At the r²SCAN level, stannite-type CuZn₂GaS₄ shows a number of 4p electrons per gallium atom in filled states of 1.7, a number of 3p electrons per sulfur atom in filled states of 5.0 and a mean energy of the filled sulfur 3p states measured from the valence band edge of -3.74 eV.

At the r2SCAN+SOC level, CaAsF₅ in P2₁/c shows a r2SCAN+SOC band gap of 5.53 eV.

According to r²SCAN, CaBiO₃ in R3 has an a of 5.881 angstrom, a unit cell dimension c of 14.83 angstrom, a mass per unit volume of 6.662 g/cc, an avg. NN distance rNN of 2.179 angstrom, a shortest center-to-vertex distance in the O coordination polyhedron of 2.076 angstrom and a first-shell O bond distance (max.) of 2.355 angstrom.

According to r²SCAN, the (211) face of Mg₆GeO₈ in Fm3̄m has a specific surface energy of 2.23 J/m2.

According to LDA, a neutral missing Ga atom (site 2 of 3) in Ga₂AlP₃ in P4̄m2 (48-site supercell) (remark: doubtful) has a net spin magnetization integrated over the cell of 0.000 μ_B and a maximum local spin moment of 0.000 μ_B.

At the r2SCAN+U level, Li₄Mn₃Fe(BO₃)₄ in P1 shows a total magnetic moment per atom of 0.00 μB/atom.

At the r2SCAN with HSE06 band edges level, an O interstitial in TmMoO₄F in C2/m (remark: further charges may be stable) shows a ZPL for capture of a valence-band hole (initial charge state -2) of 2.99 eV and a classical hole capture barrier from the configuration coordinate diagram (initial charge -2) of 0.32 eV.

At the r²SCAN level, Co7Pt in Fm-3m (+1% biaxial strain in the (001) plane) shows a computed band-gap energy of 0.00 eV.